According to PBE0, In vacancy in InGaZnO4 (space group P2/m) (an ordered alloy) (remark: the host may rearrange around v_In(0)) has a (2−/0) thermodynamic transition level above the valence band edge of 1.76 eV.
According to HSE06 hybrid DFT, Rb6AuBr5 (space group C2/m) has a calculated lowest direct bandgap of 4.52 eV, a calculated E_gap with SO coupling of 4.43 eV and a calculated direct band gap with SOC of 4.44 eV.
At the r2SCAN meta-GGA level, Sc3InO (space group Cm) shows an electron count per formula unit in the interstitial region of 0.12.
According to HSE06 hybrid DFT, C6H8ClN3O2 (space group P21/c) has a calculated band gap E_g of 3.4 eV.
According to r2SCAN meta-GGA, SrMnCoAs2 (space group I-4m2) has a shear modulus μ of 26.8 GPa, a modulus of elasticity in tension of 69.3 GPa, a Poisson ratio (ν) of 0.29, a mass density of 5.72 g/cm^3, an incompressibility K of 54.6 GPa and an A_U of 0.57.
At the HSE06 hybrid DFT level, neutral antisite Al on the Y sublattice (AlY) in YSc2Al3N6 (space group P-3m1) (periodic cell with 48 atoms) shows a calculated largest spacing between adjacent energy levels near the Fermi level of 1.280 eV and a calculated gap between the highest occupied and lowest unoccupied levels of 1.280 eV.
According to HSE06 hybrid DFT, In2AlPSb2 (space group Cm) (under an applied pressure of 4 GPa) has an average volume per atom of 28 Å³/atom.
According to DFT (PBEsol), Pt3In2Cu (space group P-3m1) has a lowest ω_opt(Γ) (< 0 if imaginary) of 47.23 cm^-1, a phonon-limited basal-plane resistivity at 300 K of 24.92 μΩ·cm, a phonon-limited resistivity along the c axis at 300 K of 19.47 μΩ·cm, an electron-phonon mass enhancement parameter λ of 0.698 and a mean free path of electrons at 300 K of 6.380 nm.
According to r2SCAN meta-GGA, Ca2Pt3GaGe4 (space group P-4m2) has a Ca-site V_zz of 1.27 ×10²¹ V/m², an asymmetry parameter of the electric field gradient at Ca of 0.42, a magnitude of C_Q(Ca) of 1.25 MHz, a highest ν_NQR(Ca) of 0.263 MHz, a Ga-site V_zz of -5.32 ×10²¹ V/m² and an asymmetry parameter of the electric field gradient at Ga of 0.00.
At the r²SCAN+rVV10 with HSE06 band edges level, the HfS2 (0001)/GaS (0001) heterojunction shows a VBO (HfS2 relative to GaS) of -0.664 eV and a CBO (HfS2 relative to GaS) of -1.10 eV.
At the r2SCAN meta-GGA level, Ba2Sn6Bi (space group P-3m1) shows an imaginary part of the interband dielectric function at 3 eV of 14 and an imaginary part of the interband dielectric function at 5 eV of 4.7.
At the r2SCAN meta-GGA level, NaAg2IrCl6 (space group R-3) shows a formation energy relative to the convex hull of 22 meV/atom, an energy of cohesion of 3.12 eV per atom, a mass density of 4.65 g/cm^3 and a formation energy with SOC of -0.948 eV per atom.
At the r2SCAN meta-GGA level, EuAuAs (space group P6_3/mmc) shows a ħω_p (intraband, unscreened) of 1.45 eV, a minimum unscreened plasma energy over polarizations of 0.66 eV, a lowest plasmon energy of 13.19 eV, an α_s (opaque sample) of 58 %, a daylight transmittance of a 10 nm film of 26 % and a hyperbolic window width of 0.00 eV.
According to r²SCAN+U, Sr3CoTaO7 (space group Aea2) has an E(VB) − E(VB−1) in the spin channel of the valence-band maximum of 0.68 eV.
At the HSE06 hybrid DFT level, substitutional Li on the Zn site (LiZn) in Cu6Zn3Sn3Se4S8 (space group Cm) (2a position with (x, y, z) = (0.84, 0, 0.17)) shows a (−/0) thermodynamic transition level above the valence band edge of 0.05 eV and a (−/0) thermodynamic transition level below the conduction band edge of 0.88 eV.
According to r2SCAN meta-GGA, SrZnF4 (space group Cmc2_1) (remark: signs depend on the cell's orientation) has a linear electrooptic coefficient r42 (ionic term) of 2.64 pm/V, a linear electrooptic coefficient r23 (ionic term) of 1.24 pm/V, a linear electrooptic coefficient r33 (ionic term) of -0.86 pm/V, a linear electrooptic coefficient r13 (ionic term) of -0.57 pm/V and a linear electrooptic coefficient r51 (ionic term) of 0.10 pm/V.